Calculated properties

When Hf4SeS3Te4 (No. 8) is calculated with LDA (remark: doubtful: it includes the strain energy of another functional's geometry), the energy of mixing from HfSTe and HfSeTe in the P2/m structure is 1.504 meV/atom.